Computed values

According to HSE06 + spin-orbit coupling, mobile holes (h⁺) in Pb₂PdCl₆ [P2₁/c] has a Seebeck coefficient (1e+18 cm⁻³ doping, 300 K) of 650 uV/K, a Seebeck coefficient (1e+19 cm⁻³ doping, 300 K) of 452 uV/K, a Seebeck coefficient (1e+20 cm⁻³ doping, 300 K) of 256 uV/K and a Seebeck coefficient (1e+21 cm⁻³ doping, 300 K) of 82 uV/K.
According to r2SCAN + spin-orbit coupling, n-type carriers in HgBeS₂ [Pna2₁] has a Seebeck coefficient (1e+18 cm⁻³ doping, 300 K) of -322 uV/K, a Seebeck coefficient (1e+19 cm⁻³ doping, 300 K) of -143 uV/K and a Seebeck coefficient (1e+20 cm⁻³ doping, 300 K) of -41 uV/K.
At the HSE06 + spin-orbit coupling level, electrons in AlF3 [Im-3] shows a Seebeck coefficient (1e+18 cm⁻³ doping, 300 K) of -417 uV/K, a Seebeck coefficient (1e+19 cm⁻³ doping, 300 K) of -225 uV/K and a Seebeck coefficient (1e+20 cm⁻³ doping, 300 K) of -74 uV/K.
At the HSE06 + spin-orbit coupling level, holes in Ta4Ir5Sb5 [I-4] shows a Seebeck coefficient (1e+18 cm⁻³ doping, 300 K) of 613 uV/K, a Seebeck coefficient (1e+19 cm⁻³ doping, 300 K) of 415 uV/K, a Seebeck coefficient (1e+20 cm⁻³ doping, 300 K) of 222 uV/K and a Seebeck coefficient (1e+21 cm⁻³ doping, 300 K) of 58 uV/K.